Simulation summary

RPBE run on B2GdIr3 (P6/mmm, No. 191), (10-10) face, slab: large (remark: relaxed again to a c axis 7% longer than its try's) finished: adsorption energy of S by RPBE = -2.88 eV